Calculated properties

DFT (PBE) run on InScN2 in P3m1, no. 156 finished: volume of the unit cell = 180.8 Å³, number of formula units Z = 3, volume per atom = 15.07 Å³
DFT (PBE) run on InGaSb2 in P3m1, no. 156 finished: cell volume = 134.2 Å³, number of formula units Z = 1
PET-OMAD-S (machine-learned potential) run on NbTiN2 in C2/m, no. 12 finished: cell volume = 238.3 Å³, number of atoms in the cell = 24
PBE+U run on Mn2Ti7Ag2O19 in C2/m, no. 12 finished: cell volume V = 720.0 Å³, number of formula units Z = 2, volume per atom = 12.00 Å³
DFT (PBE) run on BaAgO2 in Cmcm finished: unit-cell volume (Z = 4) = 298.2 Å³
DFT (PBEsol) run on Rb2HfCl6 in P-3m1 finished: cell volume V (Z = 1) = 253.2 Å³
rev-vdW-DF2 run on NiBr3 in R-3, no. 148 finished: unit cell volume (hexagonal axes, Z = 6) = 587.2 Å³
r2SCAN meta-GGA run on Ca2IrAlO6 in C2/m finished: cell volume = 217.3 Å³, number of formula units Z = 2
MACE-MPA-0 (machine-learned potential) run on CoNiSi2Bi2 in R3m, no. 160 finished: volume of the conventional unit cell (hexagonal axes, 18 atoms) = 334.6 Å³, volume per atom = 18.59 Å³
MACE-MPA-0+D3(BJ) (machine-learned potential) run on HfZr2GeO8 in P2/m finished: cell volume (Z = 1) = 145.2 Å³
r2SCAN+rVV10 run on diantimony trisulfide (Sb2S3) in Pnn2, no. 34 finished: unit-cell volume (20 atoms) = 520.2 Å³, volume per atom = 26.01 Å³
r2SCAN meta-GGA run on CoLa2Ba in P-3m1, no. 164 finished: cell volume V (4 atoms) = 148.2 Å³, volume per atom = 37.05 Å³
r2SCAN+D4 run on 2H-molybdenum(IV) telluride finished: unit-cell volume = 155.3 Å³, number of atoms in the cell = 6, volume per atom = 25.88 Å³
PET-OMat-S (machine-learned potential) run on In2GaSb3 in Imm2 finished: volume of the unit cell = 411.2 Å³, number of formula units Z = 2, volume per atom = 34.26 Å³
PET-MAD-S 1.6 (machine-learned potential) run on Pd2MgSb in Fm-3m, no. 225 finished: conventional cell volume (Z = 4) = 275.9 Å³
r2SCAN meta-GGA run on Zn3SmK4 in P-3m1, no. 164 finished: cell volume V (Z = 2) = 710.6 Å³, volume per atom = 44.41 Å³